When MgH4S2I2 (#35) is calculated with r2SCAN+rVV10, the mean electron mass is 0.99 electron masses.